First-principles data

Rb4Pd (Pmmn) by r2SCAN+rVV10 => conventional cell volume (20 atoms) 1328 Å³